CdAg₂SiSe₂S₂ in Fmm2 | DFT (r2SCAN) | average longitudinal optical (LO) phonon energy: 26 meV